crystal & symmetry & functional & electron effective mass along a direction 21° from [101] [m_0] & electron effective mass m$_{e}$* along the b direction [m_0] & conduction-band effective mass along the [10−1] axis [m_0] \\
\hline
monoclinic CsKSiTeS$_{2}$ & #12 & r²SCAN+rVV10 & 0.82 & 0.86 & 2.4 \\